Computed values

EAM (force field) run on tulameenite (FePt2Cu) (remark: not the ground state) finished: volume of the conventional unit cell = 51.34 Å³, number of formula units Z = 1, volume per atom = 12.83 Å³
r²SCAN run on GdSnTaO6 (Pna2_1) finished: unit cell volume = 452.5 Å³, number of atoms in the cell = 36
r²SCAN run on ZrAgAu2 (Pmmn) finished: unit cell volume (Z = 2) = 146.3 Å³
PBEsol run on La4PdSeSO (P-1) finished: unit cell volume = 379.5 Å³, number of formula units Z = 2
SG4 run on RuNi2Si4 (R-3m) finished: unit cell volume (hexagonal axes) = 277.0 Å³, number of atoms in the cell = 21
MACE-MPA-0 (machine-learned potential) run on ZrNb2N3 (I4/mmm) finished: cell volume (Z = 2) = 138.4 Å³
r²SCAN run on Pb2CuNbO5 (Cmm2) finished: volume of the conventional unit cell = 282.2 Å³, number of formula units Z = 2
PBEsol run on Tl2TaSCl5 (I4mm) finished: conventional cell volume (Z = 2) = 467.5 Å³, volume per atom = 25.97 Å³
r²SCAN run on Y4PtGa3 (Imm2) finished: volume of the unit cell = 375.1 Å³, number of formula units Z = 2
LAK run on Cd3Pb (R-3m) finished: cell volume V (hexagonal axes) = 334.8 Å³, number of formula units Z = 3, volume per atom = 27.90 Å³
AM05 run on Fe4Co3Pd (P4/mmm) finished: unit cell volume = 92.18 Å³, number of formula units Z = 1, volume per atom = 11.52 Å³
PBEsol run on Ru3Ni2Cu (P4mm) finished: unit cell volume = 73.10 Å³, number of formula units Z = 1, volume per atom = 12.18 Å³
PBE run on SnSiGe2 (P-4m2) finished: volume of the conventional unit cell = 103.2 Å³, number of formula units Z = 1
r²SCAN run on Y3ONS2 (C2/m) finished: volume of the conventional unit cell = 543.5 Å³, number of formula units Z = 4
r²SCAN run on SrNi2Si2 (I4/mmm) finished: unit cell volume (Z = 2) = 167.2 Å³
PET-OMat-S (machine-learned potential) run on K2MgZnSTe2 (Cm) finished: cell volume V = 445.9 Å³, number of atoms in the cell = 14
vdW-DF2 run on ordered VS1.5Se0.5 (P3m1) finished: volume of the conventional unit cell = 121.4 Å³, number of atoms in the cell = 6
SevenNet-l3i5 (machine-learned potential) run on VCrPt6 (P4/mmm) finished: cell volume V = 120.8 Å³, number of atoms in the cell = 8, volume per atom = 15.10 Å³
PBEsol run on NbTi2SiC4 (P3m1) finished: unit cell volume = 100.0 Å³, number of atoms in the cell = 8, volume per atom = 12.50 Å³
r²SCAN run on NaLiBa2F6 (P4/mmm) finished: cell volume = 137.0 Å³, number of formula units Z = 1
GFN1-xTB (tight binding) run on Pt (Fm-3m) finished: unit cell volume = 69.17 Å³, number of atoms in the cell = 4
r²SCAN run on YSc15SnSi15O56 (R-3c) finished: volume of the conventional unit cell (hexagonal axes) = 4953 Å³, number of formula units Z = 6, volume per atom = 9.380 Å³
EAM (force field) run on Ti2WMoAl12 (I4/mmm) (remark: doubtful: it relaxed to a cell whose proportions differ from the given one's by over 8%) finished: volume of the unit cell (32 atoms) = 540.0 Å³
r²SCAN run on Au7Sn2 (R-3m) finished: unit-cell volume (hexagonal axes) = 1149 Å³, number of formula units Z = 6
r2SCAN+U run on CoTaNbO6 (P4_2nm) finished: unit cell volume = 206.6 Å³, number of atoms in the cell = 18
r2SCAN+D4 run on beta-TaON finished: unit cell volume (12 atoms) = 127.3 Å³
r²SCAN run on NbIr3AlSi (I4/mmm) finished: unit cell volume (24 atoms) = 336.4 Å³, volume per atom = 14.01 Å³
PBE run on Y3As2 (P4/mbm) finished: unit cell volume = 242.0 Å³, number of formula units Z = 2
PBEsol run on ScInGa2O6 (P-3m1) finished: unit cell volume (Z = 1) = 112.4 Å³
PBEsol run on Ag2Sb2MnSe6 (C2/m) finished: unit cell volume (22 atoms) = 500.2 Å³, volume per atom = 22.74 Å³
EAM (force field) run on WPt3Cu2 (P4/mmm) (remark: doubtful: it relaxed to a cell whose proportions differ from the given one's by over 8%) finished: unit cell volume = 84.46 Å³, number of atoms in the cell = 6
r²SCAN run on Pt3Pb7 (Im-3m) finished: conventional cell volume = 1021 Å³, number of formula units Z = 4